monoclinic Np₂MgCs₂Se₆ in C2/m | r2SCAN+rVV10 | hole mass along the b-axis 5.6 m₀ | hole effective mass at 4° from the a axis 11 m₀ | mh at 4° to the (001) plane normal 37 m₀
triclinic Sn₃In₄O₁₂ in P1̄ | DFT (r2SCAN) | mh at 8° to the (100) plane normal 6.2 m₀ | hole mass 4° off the c-axis 10 m₀ | hole effective mass at 12° from the b axis 21 m₀
RbYMnWO6 in P21 | r2SCAN+U | hole mass along the b-axis 1.8 m₀
LiGd4AuO8 in Cmmm | DFT (r2SCAN) | hole effective mass along c 1.6 m₀ | effective hole mass parallel to a 1.7 m₀
ScGaAl2O6 in C2/c | DFT (r2SCAN) | hole effective mass along [101̄] 1.1 m₀ | hole mass along the b-axis 4.2 m₀ | mh at 27° to the (001) plane normal 15 m₀
monoclinic BeNa₄H₆ in Cc | DFT (r2SCAN) | hole effective mass at 9° from [101̄] 2.0 m₀ | hole mass along the b-axis 3.1 m₀ | hole effective mass at 8° from [101] 3.3 m₀
triclinic C₁₁H₁₄N₂OS in P1̄ | r2SCAN+rVV10 | hole effective mass at 6° from the a axis 4.6 m₀ | hole effective mass at 18° from [101] 9.7 m₀ | mh* (16° from b*) 30 m₀
monoclinic C₁₇H₁₃NO₄ in P2₁ | r2SCAN+rVV10 | hole mass along the b-axis 9.4 m₀ | mh at 17° to the (001) plane normal 15 m₀ | hole effective mass at 17° from the a axis 38 m₀
triclinic C₇H₁₉CoN₁₂ in P1̄ | r2SCAN+rVV10 | hole effective mass at 12° from [011̄] 33 m₀
monoclinic AlMnLiH₆ in P2₁/c | DFT (r2SCAN) | effective hole mass parallel to a 6.8 m₀ | hole mass along the b-axis 21 m₀
CaMg2SbN in P4/mmm | DFT (r2SCAN) | hole eff. mass (ab plane) 0.16 m₀ | hole effective mass along c 1.0 m₀
monoclinic NaOH·4H₂O in C2 | r2SCAN+rVV10 | hole mass along the b-axis 3.8 m₀ | mh at 19° to the (001) plane normal 28 m₀
orthorhombic SOF₉As in Pnma | r2SCAN+rVV10 | effective hole mass parallel to a 11 m₀ | hole mass along the b-axis 37 m₀
rhombohedral ErKTe₂ in R3̄m | r2SCAN+rVV10 | hole eff. mass (ab plane) 0.36 m₀ | hole effective mass along c 2.3 m₀
trigonal Ba₂OClF in P3m1 | r2SCAN+rVV10 | hole eff. mass (ab plane) 5.0 m₀ | hole effective mass along c 33 m₀
monoclinic NpSe₂S in P2₁/m | r2SCAN+rVV10 | hole mass along the b-axis 0.24 m₀ | effective hole mass parallel to a 0.28 m₀
ZnSnP2O7 in P-1 | DFT (r2SCAN) | hole mass 3° off the c-axis 0.83 m₀ | hole effective mass at 4° from the b axis 4.8 m₀ | mh at 4° to the (100) plane normal 15 m₀
Sc2GeTe4 in C2/m | r2SCAN+rVV10 | hole mass 10° off the c-axis 0.32 m₀ | hole mass along the b-axis 0.67 m₀ | mh at 10° to the (100) plane normal 1.2 m₀
monoclinic PuSmK₂Te₄ in P2/m | r2SCAN+rVV10 | hole effective mass at 3° from the a axis 0.37 m₀ | hole mass along the b-axis 1.2 m₀ | mh at 3° to the (001) plane normal 4.6 m₀
triclinic Ni₂P₂Se₃S₃ in P1 | r2SCAN+rVV10 | hole effective mass at 6° from [101̄] 1.8 m₀ | mh* (6° from b*) 3.0 m₀ | hole effective mass at 7° from [101] 5.5 m₀
orthorhombic SnInCuSe₄ in Imma | r2SCAN+rVV10 | effective hole mass parallel to a 0.52 m₀ | hole mass along the b-axis 1.1 m₀ | hole effective mass along c 1.1 m₀
monoclinic C₈H₁₈O₄S₄ in C2/c | r2SCAN+rVV10 | hole mass along the b-axis 7.7 m₀
tetragonal ZnMg₃O₄ in P4/mmm | DFT (r2SCAN) | hole eff. mass (ab plane) 0.58 m₀
monoclinic Ni(NH₃)₄(SCN)₂ in C2/m | r2SCAN+rVV10 | hole effective mass at 20° from [101̄] 8.7 m₀ | hole mass along the b-axis 17 m₀